We ran r2SCAN+rVV10 with HSE06 band edges on interstitial La in La3SbS6 (space group Cmc21) (remark: further charges may be stable) and found that its relaxation energy (electron capture at charge +3) is 0.68 eV and its emission width at 300 K (electron capture at charge +3) is 0.45 eV.
When a silver-on-cadmium antisite defect in Ag2CdO4 (space group I41/a, #88) is calculated with r2SCAN with HSE06 band edges, the relaxation energy (electron capture at charge +1) is 0.24 eV, the mean phonon energy (electron capture at charge +1) is 35 meV and the lower bound on the Huang Rhys factor (electron capture at charge +1) is 6.9.
We ran DD-RSH-CAM on a ruthenium-for-zinc substitution in zincblende ZnSe and found that its relaxation energy (hole capture at charge -1) is 0.30 eV, its mean phonon energy (hole capture at charge -1) is 25 meV, its lower bound on the Huang Rhys factor (hole capture at charge -1) is 12.1 and its emission width at 300 K (hole capture at charge -1) is 0.30 eV.
When As vacancy in KCu4AsS4 (space group P21) is calculated with r2SCAN with HSE06 band edges (remark: further charges may be stable), the relaxation energy (electron capture at charge -1) is 0.48 eV and the emission width at 300 K (electron capture at charge -1) is 0.37 eV.
We ran r2SCAN with HSE06 band edges on C on O's site in delafossite CuGaO2 (space group R-3m) and found that its relaxation energy (electron capture at charge 0) is 0.45 eV, its mean phonon energy (electron capture at charge 0) is 60 meV, its lower bound on the Huang Rhys factor (electron capture at charge 0) is 7.5, its classical barrier to nonradiative capture (electron capture at charge 0) is 0.34 eV and its emission peak if radiative (electron capture at charge 0) is 0.78 eV.
We ran r2SCAN with HSE06 band edges on a barium-for-germanium substitution in zincblende GeSi (remark: further charges may be stable) and found that its relaxation energy (hole capture at charge -1) is 0.33 eV, its mean phonon energy (hole capture at charge -1) is 20 meV, its lower bound on the Huang Rhys factor (hole capture at charge -1) is 16.3 and its classical barrier to nonradiative capture (hole capture at charge -1) is 0.09 eV.
We ran r2SCAN with HSE06 band edges on a missing silicon atom in wurtz-stannite Cu2MgSiS4 and found that its relaxation energy (hole capture at charge -2) is 0.11 eV and its emission width at 300 K (hole capture at charge -2) is 0.18 eV.